Simulation summary

| crystal | symmetry | system | functional | result |
|---|---|---|---|---|
| ordered ZnS0.25Se0.75 | I-42m | uniaxial strain ∥ [001]: +1% | r2SCAN+rVV10+SOC | volume 21.7 Å³ per atom |
| La2Mn3Cu9P7 | P-6 | (12-31) face | r2SCAN meta-GGA | surface energy γ 1.02 J/m² |
| Rb2GeBr2Cl4 | I4/mmm | - | r2SCAN+rVV10 | Rb 4p electron count per atom (filled states) 6.0; centre of gravity of the occupied Rb 4p states with respect to the top of the valence band -8.94 eV; Ge 4s electron count per atom (filled states) 1.2; centre of gravity of the occupied Ge 4s states with respect to the top of the valence band -9.19 eV; Ge 4p electron count per atom (filled states) 2.0; Br 4p electron count per atom (filled states) 5.4 |
| Zr2TcRu | Fm-3m | - | r2SCAN meta-GGA | mean Zr Bader volume 13.3 Å^3; mean Tc Bader volume 21.3 Å^3; mean Ru Bader volume 21.8 Å^3 |